Calculated properties

[r2SCAN+rVV10] monoclinic NbMoO₅Cl (Cm, no. 8): formation enthalpy = -2.26 eV/atom
[r2SCAN] orthorhombic CsMoO₃Cl (Pnma, no. 62): formation enthalpy = -2.08 eV/atom